1. HgCd2Te3 (Cc): HSE06+D3 volume of the conventional unit cell (Z = 4) 803.0 Å³
2. Au2P2TeSe3 (No. 1): HSE06+D3(BJ) unit-cell volume (8 atoms) 183.0 Å³